{"formula": "ordered Cs0.4Rb0.6Br", "sg": "C2/m", "case": "Ho_Rb, on the 2a site, fractional coordinates 0, 0, 0", "xc": "HSE06", "remark": "further charges may be stable; 4f levels left out", "transition level above valence band (+2/+1) [eV]": 4.35, "transition level below conduction band (+2/+1) [eV]": 0.85}
{"formula": "C12H12Br2CdN2O2", "sg": "P-1", "case": "C vacancy, site 2i at 0.41 0.83 0.52", "xc": "DD-RSH-CAM", "remark": "further charges may be stable", "transition level above valence band (+1/0) [eV]": 0.75, "transition level below conduction band (+1/0) [eV]": 3.97}
{"formula": "CaAu2O4", "sg": "I41/a", "case": "Tm on Ca's site", "xc": "HSE06", "remark": "further charges may be stable; 4f levels left out", "transition level above valence band (+1/0) [eV]": 2.88, "transition level below conduction band (+1/0) [eV]": 0.47}
{"formula": "Sr4Bi2O", "sg": "I4/mmm", "case": "Va_Bi", "xc": "HSE06", "remark": "By its imaginary polar vibration the perfect crystal would distort at 0 K, and these numbers are for the undistorted form", "transition level above valence band (+2/+1) [eV]": 0.48, "transition level below conduction band (+2/+1) [eV]": 0.94, "transition level above valence band (+1/0) [eV]": 1.42, "transition level below conduction band (+1/0) [eV]": 0.00}
{"formula": "ordered In0.25Al0.75As", "sg": "P-43m", "case": "As_Al", "xc": "r2SCAN with HSE06 band edges", "transition level above valence band (-1/-2) [eV]": 2.15, "transition level below conduction band (-1/-2) [eV]": 0.03}
{"formula": "m-HfO2", "case": "nearest-neighbor Sc_Hf–Va_O pair", "xc": "HSE06", "transition level above valence band (+2/+1) [eV]": 0.24, "transition level below conduction band (+2/+1) [eV]": 5.45, "transition level above valence band (+1/0) [eV]": 4.04, "transition level below conduction band (+1/0) [eV]": 1.65, "transition level above valence band (0/-1) [eV]": 4.52, "transition level below conduction band (0/-1) [eV]": 1.16}
{"formula": "brannerite-type MgV2O6", "sg": "C2/m", "case": "Mo_V", "xc": "r2SCAN with HSE06 band edges", "transition level above valence band (+1/0) [eV]": 3.28, "transition level below conduction band (+1/0) [eV]": 0.88}
{"formula": "Hf3O3N2", "sg": "Cmcm", "case": "Cl_O, frac. coords [0, 0.04, 0.12], Wyckoff symbol 8f", "xc": "HSE06", "transition level above valence band (+1/0) [eV]": 3.74, "transition level below conduction band (+1/0) [eV]": 0.84, "transition level above valence band (0/-1) [eV]": 3.90, "transition level below conduction band (0/-1) [eV]": 0.67}
{"formula": "Zn2TaN3", "sg": "Cmc21", "case": "Ti_Ta", "xc": "r2SCAN with HSE06 band edges", "transition level above valence band (+3/-1) [eV]": 0.47, "transition level below conduction band (+3/-1) [eV]": 3.02}
{"formula": "SiSe2", "sg": "P21/c", "case": "Br_Se, at (0.49, 0.19, 0.73) on a 4e lattice site", "xc": "HSE06", "transition level above valence band (+1/0) [eV]": 2.03, "transition level below conduction band (+1/0) [eV]": 1.21, "transition level above valence band (0/-1) [eV]": 2.15, "transition level below conduction band (0/-1) [eV]": 1.09}
{"formula": "SrB2S4", "sg": "P21/c", "case": "S_B, at (0.27, 0.73, 0.82) on a 4e lattice site", "xc": "r2SCAN with HSE06 band edges", "remark": "further charges may be stable", "transition level above valence band (-1/-3) [eV]": 2.18, "transition level below conduction band (-1/-3) [eV]": 1.65}
{"formula": "Li2O2", "sg": "P-62m", "case": "Va_Li, Wyckoff site 3g, x = 0.64, y = 0, z = 0.5", "xc": "r2SCAN with HSE06 band edges", "remark": "further charges may be stable", "transition level above valence band (0/-1) [eV]": 1.86, "transition level below conduction band (0/-1) [eV]": 2.37}
{"formula": "tetragonal LaOF", "sg": "P4/nmm", "case": "Co on La's site", "xc": "r2SCAN with HSE06 band edges", "transition level above valence band (+1/0) [eV]": 1.50, "transition level below conduction band (+1/0) [eV]": 4.87, "transition level above valence band (0/-1) [eV]": 2.99, "transition level below conduction band (0/-1) [eV]": 3.38, "transition level above valence band (-1/-2) [eV]": 4.28, "transition level below conduction band (-1/-2) [eV]": 2.08}
{"formula": "pseudocubic Si3P4", "sg": "P-43m", "case": "Al on Si's site", "xc": "DD-RSH-CAM", "transition level above valence band (0/-1) [eV]": 0.04, "transition level below conduction band (0/-1) [eV]": 0.88}
{"formula": "Ba6Te3SeS2", "sg": "C2/m", "case": "interstitial H", "xc": "HSE06", "transition level above valence band (+1/-1) [eV]": 1.38, "transition level below conduction band (+1/-1) [eV]": 0.97}
{"formula": "orthorhombic AgInS2", "case": "Va_Ag", "xc": "r2SCAN with HSE06 band edges", "transition level above valence band (0/-1) [eV]": 0.08, "transition level below conduction band (0/-1) [eV]": 1.52}
{"formula": "Sr3ZnPtO6", "sg": "R-3c", "case": "Va_Sr", "xc": "r2SCAN with HSE06 band edges", "remark": "further charges may be stable", "transition level above valence band (-1/-2) [eV]": 1.02, "transition level below conduction band (-1/-2) [eV]": 3.38}
{"formula": "Ca5P8", "sg": "C2/m", "case": "Si on P's site, site 4i at 0.45 0 0.34", "xc": "r2SCAN with HSE06 band edges", "remark": "further charges may be stable", "transition level above valence band (+1/-1) [eV]": 0.17, "transition level below conduction band (+1/-1) [eV]": 1.71}
{"formula": "ordered In0.25Ga0.75As", "sg": "P-43m", "case": "Mg_In", "xc": "HSE06", "transition level above valence band (0/-1) [eV]": 0.03, "transition level below conduction band (0/-1) [eV]": 0.97}
{"formula": "SrSbS2F", "sg": "P-1", "case": "Te_Sb, 2i site at (0.23, 0.96, 0.37)", "xc": "HSE06", "remark": "further charges may be stable", "transition level above valence band (+1/-1) [eV]": 1.38, "transition level below conduction band (+1/-1) [eV]": 0.68}
{"formula": "AlSb", "sg": "F-43m", "case": "interstitial Al", "xc": "r2SCAN+rVV10 with HSE06 band edges", "transition level above valence band (+1/0) [eV]": 1.60, "transition level below conduction band (+1/0) [eV]": 0.17}
{"formula": "diamond cubic Si", "case": "nearest-neighbor Bi_Si–C_Si pair", "xc": "r²SCAN", "transition level above valence band (+1/0) [eV]": 0.46, "transition level above valence band (0/-1) [eV]": 0.74}
{"formula": "SrZrF6", "sg": "Cmme", "case": "Nb_Zr", "xc": "HSE06", "transition level above valence band (+1/0) [eV]": 5.31, "transition level below conduction band (+1/0) [eV]": 3.41, "transition level above valence band (0/-1) [eV]": 6.88, "transition level below conduction band (0/-1) [eV]": 1.84}
{"formula": "ordered Mg0.5Cd0.5Te", "sg": "Pmc21", "case": "Cd_Te", "xc": "DD-RSH-CAM", "transition level above valence band (+2/+1) [eV]": 1.61, "transition level below conduction band (+2/+1) [eV]": 1.35, "transition level above valence band (+1/0) [eV]": 1.75, "transition level below conduction band (+1/0) [eV]": 1.21, "transition level above valence band (0/-1) [eV]": 2.33, "transition level below conduction band (0/-1) [eV]": 0.63}
{"formula": "NaBS2O8", "sg": "P2/c", "case": "Va_O, Wyckoff site 4g, x = 0.33, y = 0.34, z = 0.81", "xc": "HSE06", "remark": "further charges may be stable", "transition level above valence band (+2/0) [eV]": 2.08, "transition level below conduction band (+2/0) [eV]": 6.17}
{"formula": "ordered GaAs0.75P0.25", "sg": "P-43m", "case": "O_As", "xc": "HSE06", "transition level above valence band (+1/-1) [eV]": 1.02, "transition level below conduction band (+1/-1) [eV]": 0.65}
{"formula": "CaZn2As2", "sg": "P-3m1", "case": "Al_Zn", "xc": "DD-RSH-CAM", "transition level above valence band (+1/0) [eV]": 1.36, "transition level below conduction band (+1/0) [eV]": 0.00}
{"formula": "sinoite (Si2N2O)", "case": "nearest-neighbor Va_Si–H_i pair", "xc": "r²SCAN", "remark": "the host may rearrange around v_Si–H_i(-1)", "transition level above valence band (-1/-2) [eV]": 2.09}
{"formula": "MoTeO6", "sg": "R-3", "case": "O_i", "xc": "HSE06", "transition level above valence band (+2/+1) [eV]": 1.53, "transition level below conduction band (+2/+1) [eV]": 1.34}
{"formula": "CuAu-ordered GaAs0.5P0.5", "case": "Mn_Ga", "xc": "r2SCAN with HSE06 band edges", "transition level above valence band (0/-1) [eV]": 0.49, "transition level below conduction band (0/-1) [eV]": 1.41}
{"formula": "Mg2TiO4", "sg": "P4122", "case": "interstitial H", "xc": "HSE06", "transition level above valence band (+1/0) [eV]": 4.20, "transition level below conduction band (+1/0) [eV]": 1.03, "transition level above valence band (0/-1) [eV]": 5.15, "transition level below conduction band (0/-1) [eV]": 0.08}
{"formula": "CuBSe2", "sg": "Pna21", "case": "Va_Se, on the 4a site, fractional coordinates 0.11, 0.14, 0.61", "xc": "HSE06", "remark": "further charges may be stable", "transition level above valence band (+2/0) [eV]": 0.48, "transition level below conduction band (+2/0) [eV]": 2.12, "transition level above valence band (0/-2) [eV]": 1.08, "transition level below conduction band (0/-2) [eV]": 1.53}